Crystal; Space group; Functional; E above hull [meV atom⁻¹]; Energy of cohesion [eV/atom]; D(EF) [per eV per atom]; γ_bare [mJ/(mol K²)]; Density [g/cm^3]; Heat of formation with spin-orbit effects included [eV/atom]
VNi2Te2Se; #11; r2SCAN+rVV10; 66; 4.17; 0.40; 5.64; 6.52; -0.423